Simulation summary

NiPt$_7$Cu$_4$ (space group P$\bar{3}$m1) / r2SCAN / Ni 3d partial density of states at the Fermi level per eV per Ni atom: 0.52 / Pt 5d partial density of states at the Fermi level per eV per Pt atom: 0.69 / Cu 3d partial density of states at the Fermi level per eV per Cu atom: 0.24
Pt4AlSi (space group P4/mmm) / r2SCAN / bare conduction-electron plasma energy E$_p$: 6.33 eV / energy of the lowest plasmon mode: 20.51 eV / negative of the ratio of the real to the imaginary part of the permittivity at 633 nm: 0.35 / solar absorptance at zero transmittance: 34 % / daylight transmittance of a 10 nm film: 20 % / bandwidth of hyperbolic dispersion: 0.00 eV
cubic ReO$_3$ (space group Pm$\bar{3}$m), 3 GPa / PBEsol / cell length a: 3.732 Å / mass density: 7.482 g/cc / average nearest-neighbor distance: 1.866 Å / min. Re–1NN distance: 1.866 Å / longest Re bond length in the first coordination shell: 1.866 Å / ΔV/V: -1.114 %; vs observed: ReO3 (ReO3 type, Pm-3m) at ambient pressure: a = 3.751 Å; ReO3 (cubic, Pm-3m) at ambient pressure: density = 7.424 g/cm³ (293 K, X-ray density)
SrGaOsO$_5$ (space group C2/c) / r2SCAN / splitting between the top valence band and the next same-spin band: 0.00 eV
Pd$_2$SnP (space group Pnma) / r2SCAN / imaginary part of the interband dielectric function at 3 eV: 11 / imaginary part of the interband dielectric function at 5 eV: 7.2
rock-salt UO / r²SCAN+U / formation energy from the elements: -2.41 eV atom⁻¹
Ta$_2$Au (space group I4/mmm) / r2SCAN / occupation n_5d per Ta atom: 4.1 / occupied Ta 5d band centre relative to E$_F$: -2.12 eV / occupation n_5d per Au atom: 9.5 / occupied Au 5d band centre relative to E$_F$: -5.45 eV
2H-WS2 (space group P63/mmc), S 2p core level, reference: 2H-TaS2, in space group 194 / r2SCAN / binding energy E$_B$ (E$_{VBM}$ = 0): 162.11 eV / binding energy shift ΔE$_B$: 1.30 eV / initial-state CLS: 0.94 eV / BE shift due to core-hole screening: 0.36 eV
α-MoO$_3$ (space group Pnma) / r²SCAN+rVV10 / average on-site IFC (Mo): 757 N/m / average on-site IFC (O): 278 N/m
amorphous Al73La27 oxynitride with 47% N / r²SCAN+rVV10 (remark: a learned potential made the glass) / ion-clamped dielectric constant: 4.16 / zero-frequency dielectric constant: 16.0
PbNbVO$_6$ (space group P3) / HSE06 / theoretical band gap E$_g$: 2.95 eV
RbLiNd$_2$Mo$_4$O$_{16}$ (space group C2/c) / r2SCAN / mass density: 5.00 g/cc / decomposition energy (negative if stable): -4 meV/atom
CuGe$_2$O$_5$ (space group P$\bar{1}$) / revPBE0 / maximum site-projected spin moment: 0.763 μ_B
YScCu (space group Pnma) / r2SCAN / ρλ along the worst axis: 60.1 ×10⁻¹⁶ Ω m²
LaRh4Zn8 (space group I4/mmm) / r2SCAN / ρλ along the worst axis: 30.9 ×10⁻¹⁶ Ω m²
LaAgAsF (space group P4/nmm) / r2SCAN / energy above hull (E$_{hull}$): 15 meV/atom / cohesive energy: 4.75 eV atom⁻¹ / mass density: 7.37 g/cc